First-principles data

At the r²SCAN+U level, olivine FePO4 (space group Pnma, orthorhombic) shows a ⟨q_Bader⟩(Fe) of 2.03 e, a ⟨q_Bader⟩(P) of 3.89 e and a ⟨q_Bader⟩(O) of -1.48 e.

At the r²SCAN level, Bi2Cu2ZrO4S2 (space group I4/mmm, tetragonal) shows a bulk modulus B of 122 GPa.

At the the relaxation of a second structure type (r²SCAN+rVV10) level, wurtzite LaN shows a DFT bandgap shift ΔEg on going to the rocksalt phase of -1.28 eV and a volume change on transformation to the rock-salt structure of -14.5 %.

At the r²SCAN level, LaPd4P2 (lanthanum palladium phosphide) (space group P42/mnm, tetragonal) (remark: metallic, and in good metals electrons carry most of the heat) shows a B/G of 3.88, a vl of 4.66 km/s, a S-wave velocity VS of 2.04 km/s, a vm of 2.30 km/s, a characteristic Debye temperature Θ of 268 K and a glass limit of κ_lat of 0.74 W/(m·K).